According to r²SCAN, BaMgPt2O6 (Cmcm) has a net magnetic moment of 0.00 μB per formula unit. According to r²SCAN+U, FeIn(BO3)2 (R-3) has a total magnetic moment of 0.00 μB per formula unit. According to r²SCAN+rVV10, arsenopyrite-type FeAsTe has a net moment of 0.00 μB/formula unit. At the GGA-PBEsol level, Mn2Al5 (P4/mbm) shows a magnetic moment of 3.81 μB per formula unit.